Formula & Symmetry & Functional & M_tot [μB per formula unit] \\
\hline
Cs2NiFeO4 & #5 & r²SCAN+U & 0.00 \\